Computed values

crystal & space group & system & method & remark & result \\
\hline
Cu(001) on top of Al-ended Nb₂AlC(0001) & - & - & r²SCAN+rVV10 & this method failed its lab check & work of separation 3.69 J/m²; work of adhesion (at most twice the metal's surface energy) 3.69 J/m²; contact angle 34 degrees \\
orthorhombic As4 Ba3 Li4 & Immm & - & r²SCAN & - & lattice thermal conductivity in its best direction at 300 K by the Boltzmann equation in r2SCAN 1.91 W/(m K) \\
orthorhombic As1 Pd1 Y1 & Pnma & electron transport & r²SCAN + SOC & The undoped crystal's own electrons and holes change the coefficient by 10 μV/K or more up to 10¹⁹ per cm³ at 300 K, up to 10²⁰ at 600 K and up to 10²⁰ at 900 K, and the second set's often at heavier doping and lower temperature too. Those values hang on the gap, and on giving electrons and holes the same relaxation time. r2SCAN can close a real gap. HSE06 gives these bands a gap of 0.02 eV & highest power factor over relaxation time (with a coefficient of at least 100 microvolt per K, 300 K) 18 ×10¹⁰ W/(m K² s) \\
orthorhombic rubidium calcium bromide & Pnma & - & r²SCAN+rVV10 and r²SCAN & - & electron Frohlich coupling 3.02; electron polaron binding 65 meV; electron polaron mass 0.65 m_e; mean longitudinal polar phonon 21 meV \\
orthorhombic Ba3 In8 Pd3 & Immm & - & r²SCAN & - & absorption of a small sphere in water (400 to 700 nm) 17 μm²/μm³; absorption of a small sphere in water (700 to 1350 nm) 4.3 μm²/μm³ \\
rhombohedral H4 Mg2 O10 Pt3 & R3̄ & - & HSE & - & computed band gap 3.5 eV \\
rhombohedral Ca1 Pt3 Sr1 Zn1 & R3m & at 10 gigapascals & PET-OMAD-S (machine-learned potential) & - & lowest optical phonon at the zone centre (negative if imaginary) 81.91 cm⁻¹ \\
orthorhombic La1 Pt1 & Pnma & - & r²SCAN & - & electrons per atom (filled shells, La 5d) 2.1; band centre from the Fermi level (filled shells, La 5d) -2.70 eV; electrons per atom (filled shells, La 4f) 0.2; band centre from the Fermi level (filled shells, La 4f) -2.59 eV; electrons per atom (filled shells, Pt 5d) 8.9; band centre from the Fermi level (filled shells, Pt 5d) -3.35 eV \\
SrAlB3O6F2 & P21/c & - & r²SCAN & - & mean Bader charge (Sr) 1.74 e; mean Bader charge (Al) 2.62 e; mean Bader charge (B) 2.43 e; mean Bader charge (O) -1.65 e; mean Bader charge (F) -0.89 e \\
NbSbO5 & P4/n & - & r²SCAN & - & hole mass (harmonic mean over directions) 3.347 m_e \\
(110)-oriented monoclinic Ba2 Hf3 O8 surface & C2/m & film 11.4 angstroms in thickness & AM05 & doubtful: it includes the strain energy of another functional's geometry & surface energy 0.9 J/m² \\
(112̄0)-oriented rhombohedral Cd1 Se2 Te3 Zn4 surface & R3m & film 4.2 angstroms in thickness & GGA-PBEsol & - & surface ionization energy 5.6 eV \\
Cu2CdIn2Se5 & Cm & (100) surface, ending in CuSe over InSe and, on the other side, ending in CdSe over In & r²SCAN+rVV10 & - & mean surface energy 0.65 J/m²; mean tensile surface stress averaged over directions -0.1 N/m \\
monoclinic Fe1 P1 Zr2 & P2₁/m & - & r²SCAN & - & states at the Fermi level per eV per atom of its element (Zr 4d) 0.59; states at the Fermi level per eV per atom of its element (Fe 3d) 0.61; states at the Fermi level per eV per atom of its element (P 3p) 0.084 \\
monolayer PtSe2 on Ni(100) & - & - & r²SCAN+rVV10 & - & unrelaxed work of separation 1.862 J/m²; spacing 2.056 Å; work function of the contact 5.095 eV; change of vacuum level on adding the sheet -0.061 eV \\
orthorhombic Mg1 N5 Ti4 & Immm & - & r²SCAN & - & bulk modulus 268 GPa \\